Formula & Space group & Theory & Result & expt. \\
\hline
K3AgMn2Cl9 & P-3m1 & r2SCAN+U+rVV10 & convex hull distance ΔE_hull 20 meV per atom; DOS(EF) 0.13 per eV per atom; band-structure Sommerfeld coefficient γ_band 4.7 mJ/(mol K²); mass density 2.90 g/cm^3 & - \\
Ba2Pd6ZnBi & C2/m & r2SCAN & convex hull distance ΔE_hull 85 meV per atom; cohesion energy 3.77 eV/atom; DOS(EF) 0.43 per eV per atom; band-structure Sommerfeld coefficient γ_band 10.2 mJ/(mol K²); mass density 8.42 g/cm^3; E_form (SOC) -0.513 eV/atom & - \\
TiCu5 & Cmmm & r2SCAN & convex hull distance ΔE_hull 92 meV per atom; cohesion energy 4.01 eV/atom; DOS(EF) 0.72 per eV per atom; band-structure Sommerfeld coefficient γ_band 10.14 mJ/(mol K²); mass density 8.19 g/cm^3 & - \\
Y5AgS4 & C2/m & r2SCAN & convex hull distance ΔE_hull 35 meV per atom; cohesion energy 5.37 eV/atom; DOS(EF) 0.48 per eV per atom; band-structure Sommerfeld coefficient γ_band 11.4 mJ/(mol K²); mass density 5.11 g/cm^3 & - \\
RhPdPt2 & P4/mmm & r2SCAN & convex hull distance ΔE_hull 34 meV per atom; cohesion energy 5.23 eV/atom; DOS(EF) 1.35 per eV per atom; band-structure Sommerfeld coefficient γ_band 12.76 mJ/(mol K²); mass density 16.75 g/cm^3; E_form (SOC) -0.007 eV/atom & - \\
Li15Ta16O48 & R3 & r2SCAN & convex hull distance ΔE_hull 22 meV per atom; cohesion energy 6.55 eV/atom; DOS(EF) 0.17 per eV per atom; band-structure Sommerfeld coefficient γ_band 32.4 mJ/(mol K²); mass density 7.42 g/cm^3; E_form (SOC) -2.910 eV/atom & - \\
Sr2InGaN & P21/m & r2SCAN+rVV10 & convex hull distance ΔE_hull 54 meV per atom; cohesion energy 3.55 eV/atom; DOS(EF) 0.36 per eV per atom; band-structure Sommerfeld coefficient γ_band 4.30 mJ/(mol K²); mass density 4.85 g/cm^3 & - \\
Y4SbSe2 & Cmcm & r2SCAN+rVV10 & convex hull distance ΔE_hull 30 meV per atom; cohesion energy 5.21 eV/atom; DOS(EF) 0.55 per eV per atom; band-structure Sommerfeld coefficient γ_band 9.03 mJ/(mol K²); mass density 5.70 g/cm^3; E_form (SOC) -1.561 eV/atom & - \\
Hf5Ru4Au & P4/mmm & r2SCAN & convex hull distance ΔE_hull 39 meV per atom; cohesion energy 6.81 eV/atom; DOS(EF) 0.32 per eV per atom; band-structure Sommerfeld coefficient γ_band 7.4 mJ/(mol K²); mass density 14.26 g/cm^3; E_form (SOC) -0.782 eV/atom & - \\
Au2GaBi & Pmmn & r2SCAN & convex hull distance ΔE_hull 26 meV per atom; cohesion energy 3.09 eV/atom; DOS(EF) 0.36 per eV per atom; band-structure Sommerfeld coefficient γ_band 3.36 mJ/(mol K²); mass density 12.56 g/cm^3; E_form (SOC) -0.094 eV/atom & - \\
Mg6Cu16Si7 & Fm-3m & r2SCAN & convex hull distance ΔE_hull 0.0 meV per atom; cohesion energy 3.82 eV/atom; DOS(EF) 0.19 per eV per atom; band-structure Sommerfeld coefficient γ_band 13.3 mJ/(mol K²); mass density 5.81 g/cm^3 & density = 5.57 g/cm³ (Th6Mn23 type) \\
La2VZnN & P4/mmm & r2SCAN & convex hull distance ΔE_hull 30 meV per atom; cohesion energy 4.52 eV/atom; DOS(EF) 0.51 per eV per atom; band-structure Sommerfeld coefficient γ_band 6.00 mJ/(mol K²); mass density 6.24 g/cm^3 & - \\
CoTeSe2 & C2/m & r2SCAN & convex hull distance ΔE_hull 100 meV per atom; cohesion energy 3.16 eV/atom; DOS(EF) 0.39 per eV per atom; band-structure Sommerfeld coefficient γ_band 3.68 mJ/(mol K²); mass density 6.51 g/cm^3; E_form (SOC) -0.156 eV/atom & - \\
Ag4Zn2In & P1 & r2SCAN & convex hull distance ΔE_hull 35 meV per atom; cohesion energy 2.42 eV/atom; DOS(EF) 0.28 per eV per atom; band-structure Sommerfeld coefficient γ_band 4.62 mJ/(mol K²); mass density 9.40 g/cm^3 & - \\
HfZrGa & Fmmm & r2SCAN & convex hull distance ΔE_hull 3 meV per atom; cohesion energy 5.46 eV/atom; DOS(EF) 0.82 per eV per atom; band-structure Sommerfeld coefficient γ_band 5.79 mJ/(mol K²); mass density 9.43 g/cm^3; E_form (SOC) -0.499 eV/atom & - \\
MoCr3 & Fm-3m & r2SCAN & convex hull distance ΔE_hull 92 meV per atom; cohesion energy 3.93 eV/atom; DOS(EF) 0.22 per eV per atom; band-structure Sommerfeld coefficient γ_band 2.08 mJ/(mol K²); mass density 7.75 g/cm^3 & - \\